First-principles data

When SrLa2SnO6 in R-3 is calculated with HSE06, the volume of the conventional unit cell (hexagonal axes) is 471.1 Å³, the number of formula units Z is 3 and the volume per atom is 15.70 Å³. When Pr2NiZn in P21/m is calculated with r²SCAN, the volume of the conventional unit cell is 194.3 Å³ and the number of formula units Z is 2. We ran WC on cadmium chloride (CdCl2) in P42/mnm and found that its cell volume V is 149.1 Å³ and its number of atoms in the cell is 6. We ran r2SCAN+D3(BJ) on ScAuTe3 in Cmc21 and found that its conventional cell volume is 550.9 Å³ and its number of formula units Z is 4. When Sc3HfP in Pbcm is calculated with r²SCAN, the unit-cell volume (Z = 4) is 425.0 Å³. We ran r2SCAN-L on GaAlNAs in P3m1 and found that its volume of the conventional unit cell (8 atoms) is 130.7 Å³ and its volume per atom is 16.34 Å³. We ran LDA on Zr2Ag3 in I4/mmm and found that its unit-cell volume (Z = 2) is 181.6 Å³. When C22H14N2 in P21/c is calculated with HSE06+D3(BJ), the cell volume V (Z = 2) is 695.0 Å³. We ran r2SCANh on CuScS2 in P3m1 and found that its unit cell volume (Z = 1) is 72.72 Å³ and its volume per atom is 18.18 Å³. We ran r2SCAN+rVV10 on Mg4ZnS5 in P2/m and found that its unit cell volume (20 atoms) is 357.6 Å³ and its volume per atom is 17.88 Å³. We ran HSE12s on ditungsten boride (W2B) in I4/mcm and found that its unit cell volume (12 atoms) is 145.6 Å³. We ran r²SCAN on Pb2Be2SSe3 in P3m1 and found that its unit cell volume is 200.3 Å³ and its number of atoms in the cell is 8. We ran PBEsol on Nb2O3F3 in I213 and found that its unit cell volume (Z = 4) is 495.4 Å³. When SrPtZn in Pnma is calculated with AM05, the volume of the unit cell is 256.3 Å³ and the number of atoms in the cell is 12. We ran r²SCAN on Ba2HgCdPb2 in P3m1 and found that its conventional cell volume is 204.8 Å³ and its number of atoms in the cell is 6. When CsNa2Bi in Fm-3m is calculated with r2SCAN+rVV10, the volume of the conventional unit cell (16 atoms) is 536.0 Å³.